{"formula": "GaIr2Sr2", "sg": "No. 15", "xc": "r²SCAN", "volume of the conventional unit cell (20 atoms) [Å³]": 460.4}
{"formula": "TaHfTeSSe2", "sg": "No. 6", "xc": "rVV10", "conventional cell volume [Å³]": 591.2, "number of formula units Z": 4}
{"formula": "ZrSnTe4", "sg": "P3m1", "xc": "LDA", "unit cell volume [Å³]": 174.9, "number of formula units Z": 1}
{"formula": "Zr4GaN4", "sg": "No. 99", "xc": "r²SCAN", "unit-cell volume [Å³]": 831.0, "number of formula units Z": 7}
{"formula": "Al2PSb", "sg": "No. 160", "xc": "PBEsol", "unit-cell volume (hexagonal axes) [Å³]": 294.9, "number of formula units Z": 3}
{"formula": "Pd2Ti", "sg": "No. 71", "xc": "PET-MAD-S 1.6 (machine-learned potential)", "remark": "doubtful: it relaxed to a cell whose proportions differ from the given one's by over 8%", "volume of the unit cell (6 atoms) [Å³]": 91.48}
{"formula": "Al3Sc4N7", "sg": "No. 12", "xc": "PET-OMat-S (machine-learned potential)", "cell volume V (Z = 2) [Å³]": 288.4}
{"formula": "MgScN", "sg": "P4/nmm", "xc": "r²SCAN", "unit cell volume [Å³]": 722.4, "number of formula units Z": 16}